formula  symmetry  case  functional  remark  result
La2NiRh4P3  P-4m2  -  r²SCAN + spin-orbit coupling  -  magnetic anisotropy constant K -0.19 MJ/m³; MCA energy -0.20 meV per magnetic atom
YB2C  P4_2/mbc  -  r²SCAN  -  K0 184 GPa
LuScS2Br2  Pmm2  sheet, 2 layers  optB88-vdW  -  calculated band gap Eg 2.09 eV
Ca5Au2Ge2  Cmce  -  r²SCAN  -  formation energy from the elements -0.73 eV atom⁻¹
2H-SiC  P63mc  interstitial Li, in the growth that favours it most  r²SCAN with HSE06 band edges  -  E_f(q = +1, EF = E_VBM) 0.12 eV; E_f(q = 0, EF = E_VBM) 3.23 eV
SiSe2  P21/c  Si vacancy, site 4e at 0.36 0.2 0.36  r²SCAN+rVV10 with HSE06 band edges  further charges may be stable  charge-state transition level (0/2+) referenced to the VBM 0.52 eV; charge-state transition level (0/2+) under the CBM 2.72 eV; charge-state transition level (-/0) referenced to the VBM 1.61 eV; charge-state transition level (-/0) under the CBM 1.64 eV; charge-state transition level (2-/-) referenced to the VBM 1.91 eV; charge-state transition level (2-/-) under the CBM 1.33 eV
BaSrZnGe  F-43m  -  r²SCAN  -  Ba-5d N(EF) per eV per Ba atom 0.049; Sr-4d N(EF) per eV per Sr atom 0.037; Zn-3d N(EF) per eV per Zn atom 0.00; Ge-4s N(EF) per eV per Ge atom 0.014; Ge-4p N(EF) per eV per Ge atom 0.079
Ca3Cu2O4Cl2  I4/mmm  -  r²SCAN+U  -  volume per atom 14.5 Å^3/atom
CsBe2F5  P4_132  -  r²SCAN  -  convex hull distance ΔE_hull 0.0 meV/atom; energy of cohesion 5.03 eV atom⁻¹; mass density 3.32 g/cc
VCoCuAl  F-43m  -  r²SCAN  -  absorption cross section per unit volume of a small sphere in water from 400 to 700 nm 11 μm²/μm³; absorption cross section per unit volume of a small sphere in water from 700 to 1350 nm 4.8 μm²/μm³
InMnGaCl6  P312  alternating spin-up and spin-down (10-11) planes  HSE  -  maximum spin magnetic moment on a single atom 4.549 μ_B
Hf6Sn2As  P-62m  -  PET-OMat-S (machine-learned potential)  -  lowest ω_opt(Γ) (< 0 if imaginary) 64.49 cm-1
Hg3TeS2  Cc  S vacancy, site 4a at 0.39 0.26 0.64  r²SCAN+rVV10 with HSE06 band edges  further charges may be stable  charge-state transition level (+/2+) referenced to the VBM 0.11 eV; charge-state transition level (+/2+) under the CBM 0.01 eV; charge-state transition level (0/+) referenced to the VBM 0.12 eV; charge-state transition level (0/+) under the CBM 0.00 eV
Lu6Mo2CrFe9  P-3m1  -  r²SCAN  -  volume per atom 16.5 Å^3/atom
LiInNpBr6  P-31c  -  r²SCAN+U  -  4p orbital population per Br atom (occupied states) 5.3; centre of gravity of the occupied Br 4p states with respect to the top of the valence band -2.31 eV
LaRuF6  Fm-3m  -  r²SCAN  -  absolute value of eQV_zz/h at the ruthenium nucleus 275 MHz; highest nuclear quadrupole resonance frequency of ruthenium 82.4 MHz; fluorine electric field gradient (Vzz) 12.1 ×10²¹ V/m²; quadrupole asymmetry parameter for fluorine 0.32